Computed values

LaYH₆O₆ [P-6, No. 174] | LAK | conventional cell volume (14 atoms): 134.5 Å³
Na₂H₂OTe [Pm, No. 6] | GGA-PBEsol | conventional cell volume: 106.0 Å³ | number of formula units Z: 1
Rb₃OF [C2/c, No. 15] | r²SCAN+rVV10 | conventional cell volume: 1138 Å³ | number of atoms in the cell: 40
AsGa₃N₄ [P3m1, No. 156] | r²SCAN | conventional cell volume (Z = 1): 100.1 Å³ | volume per atom: 12.51 Å³
Li5Al2CrNb2O10 [R-3m] | r²SCAN | conventional cell volume (hexagonal axes, Z = 3): 525.6 Å³
CdGa4As4Se [Cm] | SevenNet-0 (machine-learned potential) | conventional cell volume: 496.7 Å³ | number of atoms in the cell: 20
MgCu₂SnTe₃Se [Cm, No. 8] | HSE | conventional cell volume: 458.4 Å³ | number of atoms in the cell: 16
Sr₂HfSnO₆ [C2/m, No. 12] | AM05 | conventional cell volume: 268.4 Å³ | number of atoms in the cell: 20
NaAgSn2Te3 [R3m] | r²SCAN+rVV10 | conventional cell volume (hexagonal axes): 625.4 Å³ | number of formula units Z: 3 | volume per atom: 29.78 Å³
ScZrCu [I4mm] | r²SCAN | conventional cell volume: 115.9 Å³ | number of formula units Z: 2
Zr₄PtAg [P4/mmm, No. 123] | EAM (force field) | conventional cell volume: 127.2 Å³ | number of atoms in the cell: 6
strontium orthosilicate (Sr₂SiO₄) [P-3m1, No. 164] | r²SCAN | conventional cell volume: 229.9 Å³ | number of formula units Z: 2
Rb₁₂Au₆O [R-3, No. 148] | r²SCAN | conventional cell volume (hexagonal axes, 57 atoms): 2565 Å³ | volume per atom: 45.00 Å³
Y₄Fe₃Al₁₆ [P4/mmm, No. 123] | r²SCAN | conventional cell volume (23 atoms): 409.2 Å³
Cs₂K₂NaReO₆ [C2/m, No. 12] | r²SCAN | conventional cell volume (24 atoms): 428.4 Å³
LiCuMgCrO₄ [Cm, No. 8] | r²SCAN+U | conventional cell volume (Z = 2): 144.8 Å³
Ni₁₁P₄ [P1, No. 1] | r²SCAN | conventional cell volume: 169.3 Å³ | number of formula units Z: 1
SrAl₂PbO₆ [R32, No. 155] | SevenNet-0 (machine-learned potential) | conventional cell volume (hexagonal axes): 331.4 Å³ | number of atoms in the cell: 30 | volume per atom: 11.05 Å³
niningerite (magnesium sulfide) | HSE | conventional cell volume: 140.2 Å³ | number of formula units Z: 4
ordered Zr₀.₅Ti₀.₅S₃ [Pm, No. 6] | optB86b-vdW | conventional cell volume (8 atoms): 156.9 Å³ | volume per atom: 19.61 Å³
LuIrSe3 [Pnma] | r²SCAN | conventional cell volume: 418.0 Å³ | number of formula units Z: 4 | volume per atom: 20.90 Å³
PbMg2Se3 [P-3m1] | r²SCAN | conventional cell volume (Z = 1): 140.1 Å³ | volume per atom: 23.35 Å³
vanadium tetrafluoride (VF₄) [P2₁/c, No. 14] | r²SCAN+D3(BJ) | conventional cell volume (Z = 2): 120.9 Å³ | volume per atom: 12.09 Å³
BaCu₄As₃ [P4/mmm, No. 123] | r²SCAN | conventional cell volume: 150.8 Å³ | number of atoms in the cell: 8 | volume per atom: 18.85 Å³